Computed values

CuTi2(PO4)3 (R-3c) / r²SCAN / bulk-to-shear modulus ratio: 2.50 / longitudinal sound velocity: 7.76 km/s / sound velocity vT (shear mode): 3.96 km/s / mean sound speed: 4.44 km/s / T_Debye: 573 K / theoretical minimum κL: 1.6 W/(m·K)